DFT results

Task: estimate the r2SCAN result for Ca3CdF8 [Pm-3m].
Answer: electron effective mass m* 0.60 m_0

Task: estimate the r2SCAN result for orthorhombic CoPTe [Pca2_1, orthorhombic].
Answer: electron effective mass m* 1.30 m_0

Task: estimate the r²SCAN+rVV10 result for monoclinic K2CdSbH [P2_1/m, monoclinic].
Answer: electron effective mass m* 0.28 m_0

Task: estimate the r2SCAN result for tetragonal Na2CaTiO4 [I-42m, tetragonal].
Answer: electron effective mass m* 0.71 m_0